DFT results

Calculations on tetragonal Sc$_{5}$NbZn$_{4}$ in P4/mmm with r2SCAN yield a L* (CIELAB colour) of 75, an a* of -1, a b* value of 0.00 and a CIELAB chroma of 1.